| Crystal | Space group | Method | Unit cell volume (Z = 1) [Å³] |
|---|---|---|---|
| IrCu5 | P4/mmm | PBEsol | 71.38 |